Simulation summary

formula; symmetry; functional; result
V2MoFe; Fm-3m; MACE-MPA-0 (machine-learned potential); "cell volume V (Z = 4) 212.0 Å³; volume per atom 13.25 Å³"
Ba2AlSi3; Imm2; optB88-vdW; cell volume V (Z = 2) 322.3 Å³
LaOsSi3; I4mm; revTPSS; cell volume V (10 atoms) 179.3 Å³
γ-TiAl; -; LAK; "cell volume V (Z = 1) 33.00 Å³; volume per atom 16.50 Å³"
MgLuCu2; Fm-3m; DFT-LDA; cell volume V (Z = 4) 258.2 Å³
Na2LiCuMo2O8; C2/m; r2SCAN meta-GGA; cell volume V (28 atoms) 357.0 Å³
Rb2Ag2SiGeO6; C2; DFT (PBEsol); "cell volume V 393.8 Å³; number of atoms in the cell 24"
Pd6Ag5Sn; P2/m; r2SCAN meta-GGA; "cell volume V 195.1 Å³; number of formula units Z 1; volume per atom 16.26 Å³"
Ba2CuAgAs2; Pmma; r2SCAN+rVV10; "cell volume V 312.8 Å³; number of formula units Z 2; volume per atom 26.07 Å³"
ZnHfF6; Fm-3m; PET-MAD-S 1.6 (machine-learned potential); cell volume V (32 atoms) 517.7 Å³
SrNi2Ge2; I4/mmm; DFT (PBE); cell volume V (Z = 2) 181.6 Å³
GeSn3Si2N8; Pm; DFT (PBEsol); "cell volume V 191.6 Å³; number of formula units Z 1"